Simulation summary

1. intermetallic FeAg3 in Pmm2, no. 25: DFT-PBE volume of the unit cell (Z = 1) 66.15 Å³, volume per atom 16.54 Å³
2. cesium lithium bromide (CsLi2Br3) in Pbcn, no. 60: r2SCAN+rVV10 unit-cell volume (Z = 4) 720.5 Å³
3. LiPbIO6 in P312, no. 149: r2SCAN+rVV10 unit-cell volume 100.9 Å³, number of formula units Z 1
4. Zn5S4Te in R3m, no. 160: DFT-PBEsol cell volume (hexagonal axes) 624.7 Å³, number of formula units Z 3
5. barium iron vanadium oxide (Ba2FeVO6) in Pmm2, no. 25: DFT-PBEsol cell volume 122.5 Å³, number of atoms in the cell 10
6. cesium vanadium tungsten oxide (CsVWO6) in Ima2, no. 46: DFT (r2SCAN) unit cell volume (36 atoms) 531.0 Å³
7. intermetallic Sr2ZnBi2 in Cmc21, no. 36: SevenNet-l3i5+D3(BJ) (machine-learned potential) (remark: doubtful: it relaxed to a cell whose proportions differ from the given one's by over 8%) volume of the unit cell 643.3 Å³, number of atoms in the cell 20, volume per atom 32.16 Å³
8. Ba3Ag2Sb4 in C2/m: hybrid DFT (HSE06) volume of the unit cell (18 atoms) 603.4 Å³
9. digallium tetrabromide in C2/m, no. 12: HSE06+D3 unit cell volume (12 atoms) 415.0 Å³
10. hafnium tin sulfide (HfSnS3) in Cmc21, no. 36: r2SCAN+rVV10 cell volume 457.0 Å³, number of atoms in the cell 20
11. intermetallic Au2Be in I4/mmm, no. 139: DFT (r2SCAN) cell volume 86.04 Å³, number of atoms in the cell 6
12. Sc7Se3S5 in R3m, no. 160: revTPSS conventional cell volume (hexagonal axes) 872.6 Å³, number of atoms in the cell 45